Computed values

zinc-blende MgS | derived from r2SCAN+rVV10, and from the RPA on the lowest face (on RPBE's orbitals, with r2SCAN+rVV10's relaxation) | Griffith critical stress intensity factor from the random-phase approximation: 0.285 MPa √m